Calculated properties

We ran r2SCAN meta-GGA on Cr2HfS4 in C2/m (at 600 K) (remark: metallic, and in good metals electrons carry most of the heat; the lattice part leaves out scattering by electrons, so may be too high) and found that its lattice thermal conductivity (a) is 1.5 W/(m K), its lattice thermal conductivity (b) is 1.8 W/(m K) and its lattice thermal conductivity (c) is 1.3 W/(m K).